{"compound": "Cd2F5Na", "space_group": "Cmcm", "method": "HSE06", "theoretical band gap [eV]": 5.4}
{"compound": "CsLaCuCl6", "space_group": "C2", "method": "HSE06", "theoretical band gap [eV]": 3.1}
{"compound": "C", "space_group": "I4/mmm", "method": "r2SCAN+D3(BJ)-ATM", "theoretical band gap [eV]": 0.0, "expt.": "C (diamond, Fd-3m): band gap = 5.48 eV (0 K)"}
{"compound": "Sr2IrO5", "space_group": "Pna21", "method": "HSE06", "theoretical band gap [eV]": 2.1}
{"compound": "BiHfTi", "space_group": "Pnma", "method": "PBEsol", "theoretical band gap [eV]": 0.0}
{"compound": "Au2Ca6Mg", "space_group": "Immm", "method": "r2SCAN", "theoretical band gap [eV]": 0.0}
{"compound": "B6Ba", "space_group": "Pm-3m", "method": "revPBE0", "theoretical band gap [eV]": 1.2}
{"compound": "GeTe", "space_group": "Pmma", "method": "r2SCAN+D3(BJ)", "theoretical band gap [eV]": 0.0, "expt.": "GeTe (R3m): optical gap = 0.8 eV (crystalline, approximate absorption edge, probably Burstein-shifted above the true gap)"}
{"compound": "Fe8In", "space_group": "I4/mmm", "method": "r2SCAN", "theoretical band gap [eV]": 0.0}
{"compound": "FeNi2Te3", "space_group": "P21/m", "method": "HSE06", "theoretical band gap [eV]": 0.0}
{"compound": "OPb", "space_group": "F-43m", "method": "ωB97X", "theoretical band gap [eV]": 4.9, "expt.": "OPb (phase not stated): band gap = 2.8 eV"}
{"compound": "CrInO8ScW", "space_group": "P3m1", "method": "r2SCANh", "theoretical band gap [eV]": 3.0}
{"compound": "AsSbTe3", "space_group": "C2/m", "method": "GW (G0W0@HSE06)", "theoretical band gap [eV]": 0.6}
{"compound": "KNaTe2Zn", "space_group": "I-4m2", "method": "r2SCANh", "theoretical band gap [eV]": 2.0}
{"compound": "AlCu3Nb2", "space_group": "P63/mmc", "method": "r2SCAN", "theoretical band gap [eV]": 0.0}
{"compound": "AlLi7", "space_group": "P-1", "system": "keeping the Ag7Al lattice", "method": "HISS", "theoretical band gap [eV]": 0.0}